Simulation summary

1. Ti₃MgN₄ [Cmmm]: PBEsol with the coupling to phonons γ 8.76 mJ/(mol K²)